DFT results

r2SCAN+U+rVV10 predicts that Na2BaMnI6 (space group R3) has an abs(m_spin) on Mn (SOC) of 4.65 μB.
DFT-r2SCAN predicts that K2PuS4Zr (space group P2/m, #10) has an abs(m_spin) on Pu (SOC) of 4.68 μB and an abs(m_spin) on Zr (SOC) of 0.35 μB.
DFT-r2SCAN gives Ge2Rh2U (space group P4/nmm, #129) an abs(m_spin) on U (SOC) of 2.25 μB.
r2SCAN+U predicts that MnO4Te (space group P2/c, #13) has an abs(m_spin) on Mn (SOC) of 4.17 μB.
DFT-r2SCAN gives CoNpPaS4 (space group P-1, #2) an abs(m_spin) on Co (SOC) of 1.71 μB, an abs(m_spin) on Pa (SOC) of 0.42 μB and an abs(m_spin) on Np (SOC) of 3.40 μB.
DFT-r2SCAN predicts that HfLi4O6Rh (space group C2, #5) has an abs(m_spin) on Rh (SOC) of 0.52 μB and a total spin moment M_spin with spin–orbit coupling (SOC) of 0.99 μB per formula unit.
r2SCAN+rVV10 predicts that In2Se4SnU (space group P2/m, #10) has an abs(m_spin) on U (SOC) of 1.93 μB.
DFT-r2SCAN predicts that FePt6Rh5 (space group Immm, #71) has an abs(m_spin) on Fe (SOC) of 3.47 μB.
DFT-r2SCAN gives CeLi2SbSe4 (space group I-4m2, #119) an abs(m_spin) on Ce (SOC) of 0.97 μB.
r2SCAN+rVV10 predicts that In2CrTe4 (space group P-3m1) has an abs(m_spin) on Cr (SOC) of 3.72 μB and a total spin moment M_spin with spin–orbit coupling (SOC) of 3.89 μB per formula unit.
DFT-r2SCAN gives CuSb3(PO4)6 (space group R3) an abs(m_spin) on Cu (SOC) of 1.15 μB and a total spin moment M_spin with spin–orbit coupling (SOC) of 2.00 μB per formula unit.
DFT-r2SCAN predicts that AmFrLiO3 (space group Cmcm, #63) has an abs(m_spin) on Am (SOC) of 4.56 μB and a total spin moment M_spin with spin–orbit coupling (SOC) of 4.84 μB per formula unit.
DFT-r2SCAN predicts that Ce2PuSb2N2 (space group C2/m) has an abs(m_spin) on Ce (SOC) of 0.24 μB and an abs(m_spin) on Pu (SOC) of 3.76 μB.
DFT-r2SCAN predicts that CuPt5Ti6 (space group C2/m, #12) has an abs(m_spin) on Ti (SOC) of 0.59 μB.
DFT-r2SCAN predicts that CeN4Pu2U (space group P2/m, #10) has an abs(m_spin) on Ce (SOC) of 0.30 μB, an abs(m_spin) on U (SOC) of 0.59 μB and a total spin moment M_spin with spin–orbit coupling (SOC) of 9.41 μB per formula unit.
r2SCAN+rVV10 gives Cs2NpS6Sc2 (space group C2/m, #12) an abs(m_spin) on Np (SOC) of 2.76 μB.
r2SCAN+rVV10 gives FeMnNiTe3 (space group P2_1/m, #11) an abs(m_spin) on Ni (SOC) of 0.38 μB, an abs(m_spin) on Mn (SOC) of 3.90 μB and an abs(m_spin) on Fe (SOC) of 3.06 μB.
DFT-r2SCAN gives Bi2CaO8Ru (space group P2/m, #10) an abs(m_spin) on Ru (SOC) of 1.33 μB.
r2SCAN+U predicts that AgBiNiF6 (space group P-31c) has an abs(m_spin) on Ni (SOC) of 1.74 μB.
DFT-r2SCAN gives AuPdPtV (space group P4mm, #99) an abs(m_spin) on V (SOC) of 1.43 μB.
r2SCAN+rVV10 predicts that Br8KLi2Os (space group P-1, #2) has an abs(m_spin) on Os (SOC) of 1.56 μB.
DFT-r2SCAN gives Zr2Mn3Sn (space group P63/mmc) an abs(m_spin) on Zr (SOC) of 0.52 μB and an abs(m_spin) on Mn (SOC) of 3.54 μB.
DFT-r2SCAN predicts that As4Co2HfPd2Zr2 (space group Pm, #6) has an abs(m_spin) on Co (SOC) of 0.82 μB.
DFT-r2SCAN predicts that Ca3MgNp2N6 (space group C2/m) has an abs(m_spin) on Np (SOC) of 1.61 μB and a total spin moment M_spin with spin–orbit coupling (SOC) of 3.73 μB per formula unit.
DFT-r2SCAN gives Gd2Se5U (space group Pnma, #62) an abs(m_spin) on Gd (SOC) of 6.98 μB and an abs(m_spin) on U (SOC) of 1.82 μB.
r2SCAN+rVV10 predicts that K3RbTe6U2 (space group C2/m, #12) has an abs(m_spin) on U (SOC) of 2.09 μB and a total spin moment M_spin with spin–orbit coupling (SOC) of 3.83 μB per formula unit.
r2SCAN+U predicts that GeNaO5W (space group C2/c, #15) has an abs(m_spin) on W (SOC) of 0.44 μB.
r2SCAN+U+rVV10 gives Br15MnPa6 (space group Im-3m, #229) an abs(m_spin) on Mn (SOC) of 1.11 μB, an abs(m_spin) on Pa (SOC) of 0.84 μB and a total spin moment M_spin with spin–orbit coupling (SOC) of 6.34 μB per formula unit.
r2SCAN+U predicts that CeMn3O12Ra4 (space group R-3m, #166) has an abs(m_spin) on Mn (SOC) of 2.58 μB.
DFT-r2SCAN predicts that CoHfIrZr (space group F-43m, #216) has an abs(m_spin) on Co (SOC) of 1.70 μB, an abs(m_spin) on Ir (SOC) of 0.27 μB and a total spin moment M_spin with spin–orbit coupling (SOC) of 1.76 μB per formula unit.
DFT-r2SCAN gives CaO6RhTe (space group P312, #149) an abs(m_spin) on Rh (SOC) of 0.50 μB and a total spin moment M_spin with spin–orbit coupling (SOC) of 0.99 μB per formula unit.
DFT-r2SCAN predicts that O3RhYb (space group Cmcm, #63) has an abs(m_spin) on Yb (SOC) of 0.74 μB.